Nb3Mn (#71) by DFT-r2SCAN -> unit-cell volume 135.0 Å³, number of atoms in the cell 8
EuPtIn4 (#63) by DFT-r2SCAN -> cell volume V 574.3 Å³, number of atoms in the cell 24, volume per atom 23.93 Å³
ErPtP (#216) by rVV10+U -> volume of the unit cell 253.2 Å³, number of formula units Z 4
Pb2GaTaO6 (#146) by DFT-PBE -> unit-cell volume (hexagonal axes) 390.3 Å³, number of formula units Z 3, volume per atom 13.01 Å³
Na7Cd (#225) by DFT-PBE -> unit cell volume 1072 Å³, number of formula units Z 4
Ti2Mo (#164) by DFT-PBEsol -> volume of the conventional unit cell (3 atoms) 47.22 Å³
ordered Ga0.5Al0.5F3 (#148) by r2SCAN+rVV10 -> unit cell volume (hexagonal axes) 257.5 Å³, number of atoms in the cell 24
Li3NbSe2Te2 (#35) by SevenNet-0 (machine-learned potential) -> cell volume V 538.0 Å³, number of formula units Z 2
Mg4GeBr4 (#215) by DFT-PBEsol -> unit cell volume (9 atoms) 261.6 Å³
MgCdZn2Se4 (Pmm2) by DFT (LDA) -> cell volume 193.3 Å³, number of formula units Z 1
Ta2H (#12) by optB88-vdW -> unit-cell volume 77.06 Å³, number of formula units Z 2
TiMoN2 (#166) by DFT-r2SCAN -> cell volume V (hexagonal axes) 116.9 Å³, number of atoms in the cell 12
Bi2LuO4F (#12) by DFT-r2SCAN -> unit cell volume 230.4 Å³, number of formula units Z 2
HgCdSeTe (#25) by DFT-PBE -> volume of the conventional unit cell (4 atoms) 132.7 Å³
Cs5NiO2(O2)2 (#2) by r2SCAN+U -> unit cell volume 598.3 Å³, number of formula units Z 2
SnGe3Si2N8 (#6) by MACE-MPA-0 (machine-learned potential) -> unit cell volume 176.2 Å³, number of formula units Z 1
Y4Pt4Ga (#12) by SevenNet-0 (machine-learned potential) -> cell volume (18 atoms) 392.7 Å³
Sn4Ge3C (#6) by DFT-PBEsol -> unit cell volume 203.0 Å³, number of atoms in the cell 8
RbKZrF6 (#146) by DFT-r2SCAN -> unit cell volume (hexagonal axes, 27 atoms) 567.3 Å³, volume per atom 21.01 Å³
DyAuIn (#189) by DFT-PBEsol -> volume of the conventional unit cell 198.0 Å³, number of atoms in the cell 9
CaGeO2S (#99) by MACE-MPA-0 (machine-learned potential) -> cell volume 76.51 Å³, number of formula units Z 1, volume per atom 15.30 Å³
HfWO4 (P21/c) by DFT-r2SCAN -> volume of the unit cell 283.9 Å³, number of atoms in the cell 24
ZrV2CN2 (#44) by DFT-PBEsol -> volume of the unit cell (12 atoms) 118.1 Å³
HfRuTaO7 (P21/c) by r2SCAN+rVV10 -> unit-cell volume 825.6 Å³, number of formula units Z 8, volume per atom 10.32 Å³